Simulation summary

- beta-FeSi2: revPBE+D3 unit cell volume 570.7 Å³, number of atoms in the cell 48